Computed values

Compound, Space group, Theory, Result
Ge2Pd2Rb, "I4/mmm, #139", r2SCAN, unit cell volume (10 atoms) 244.3 Å³; volume per atom 24.43 Å³
Hg2K2Na4O5, "I4/mmm, #139", r2SCAN, unit cell volume (26 atoms) 499.5 Å³
AsBr2H, "P21, #4", rVV10, unit cell volume (8 atoms) 190.6 Å³; volume per atom 23.82 Å³
CuLiSnTe2, "Pnma, #62", r2SCAN+rVV10, unit cell volume 494.8 Å³; number of atoms in the cell 20; volume per atom 24.74 Å³
BaMn2P2, I4/mmm, revPBE+D3, unit cell volume 176.6 Å³; number of formula units Z 2
2H-SSeW, -, GFN1-xTB (tight binding), unit cell volume (Z = 2) 106.6 Å³; volume per atom 17.76 Å³
Mg2SSe, P-4m2, PBEsol, unit cell volume (4 atoms) 97.15 Å³
HfO4Zr, "P21, #4", MACE-MPA-0 (machine-learned potential), unit cell volume 138.5 Å³; number of atoms in the cell 12; volume per atom 11.55 Å³
TaAlRu, Pmma, HSE06, unit cell volume (24 atoms) 369.9 Å³
AlB2-type ScB2, P6/mmm, rVV10, unit cell volume 30.22 Å³; number of atoms in the cell 3; volume per atom 10.07 Å³
GeO4Pb2, "P1, #1", rVV10, unit cell volume 236.9 Å³; number of atoms in the cell 14
F6RaTi, "R-3m, #166", r2SCAN, "unit cell volume (hexagonal axes, 24 atoms) 362.9 Å³; volume per atom 15.12 Å³"
β-GaN, -, AM05, unit cell volume (Z = 4) 91.28 Å³
BaZrP2, Pnma, r2SCAN, unit cell volume 426.6 Å³; number of formula units Z 4
WTiO4, Cmmm, PBE, unit cell volume 132.5 Å³; number of atoms in the cell 12
GeO4Si, "Pnc2, #30", r2SCAN, unit cell volume 100.8 Å³; number of formula units Z 2
N2SiZn, "P-6m2, #187", rev-vdW-DF2, unit cell volume (4 atoms) 48.26 Å³
La2Rh2Sb, "Immm, #71", PBEsol, unit cell volume 224.8 Å³; number of formula units Z 2
Mg2O4Pt, "Cmmm, #65", PBEsol, unit cell volume (Z = 2) 154.8 Å³
CoMo2W, "R-3m, #166", r2SCAN, "unit cell volume (hexagonal axes, Z = 3) 179.3 Å³"
O4SiTi, "Cmmm, #65", PET-OMat-S (machine-learned potential), unit cell volume (Z = 2) 112.3 Å³; volume per atom 9.359 Å³
CaEu2NbO6, P21/c, r2SCAN, unit cell volume 272.8 Å³; number of atoms in the cell 20
Cu4MgP2, "P42/mnm, #136", PBEsol, unit cell volume 186.7 Å³; number of formula units Z 2
Au6F8Sr, "R-3, #148", PET-MAD-S 1.6 (machine-learned potential), "unit cell volume (hexagonal axes, 45 atoms) 718.5 Å³; volume per atom 15.97 Å³"